First-principles data

We ran r²SCAN on CoPtGe4 in R-3m and found that its color coordinate L* is 77, its CIELAB a* (+ red, − green) is 2, its CIELAB b* is 3 and its C*_ab is 3. When rhombohedral Pd3Te2 in R32, No. 155 is calculated with r²SCAN, the color coordinate L* is 81, the CIELAB a* (+ red, − green) is -6, the CIELAB b* is 8 and the C*_ab is 10. When orthorhombic CoMg2La3 in Cmmm, No. 65 is calculated with r²SCAN, the color coordinate L* is 82, the CIELAB a* (+ red, − green) is 2, the CIELAB b* is 0.00 and the C*_ab is 2. When orthorhombic Sc6GeS4 in Cmcm, No. 63 is calculated with r²SCAN, the color coordinate L* is 70, the CIELAB a* (+ red, − green) is 12, the CIELAB b* is 3 and the C*_ab is 12. We ran r²SCAN on rhombohedral Cu3CaS3 in R-3, No. 148 and found that its color coordinate L* is 45, its CIELAB a* (+ red, − green) is 2, its CIELAB b* is -9 and its C*_ab is 9. We ran r²SCAN on orthorhombic CuRhCoTi in Pmmm, No. 47 and found that its color coordinate L* is 85, its CIELAB a* (+ red, − green) is -1, its CIELAB b* is -1 and its C*_ab is 1. When LaCeCu2Ge2 in P-3m1 is calculated with r²SCAN, the color coordinate L* is 72, the CIELAB a* (+ red, − green) is 3, the CIELAB b* is 5 and the C*_ab is 6. We ran r²SCAN on La6InSn in P4/mmm and found that its color coordinate L* is 83, its CIELAB a* (+ red, − green) is 0.00, its CIELAB b* is 4 and its C*_ab is 4. When orthorhombic SnNiCu2 in Pmmn, No. 59 is calculated with r²SCAN, the color coordinate L* is 73, the CIELAB a* (+ red, − green) is 7, the CIELAB b* is -7 and the C*_ab is 10. When ZnGa2Al9 in P4/mmm is calculated with r²SCAN, the color coordinate L* is 96, the CIELAB a* (+ red, − green) is 0.00, the CIELAB b* is -1 and the C*_ab is 1. We ran r²SCAN+rVV10 on monoclinic La3PTe2 in C2/m, No. 12 and found that its color coordinate L* is 53, its CIELAB a* (+ red, − green) is -8, its CIELAB b* is -10 and its C*_ab is 13. When rhombohedral Zn6Pu2Pa in R-3m, No. 166 is calculated with r²SCAN, the color coordinate L* is 83, the CIELAB a* (+ red, − green) is -1, the CIELAB b* is 1 and the C*_ab is 1.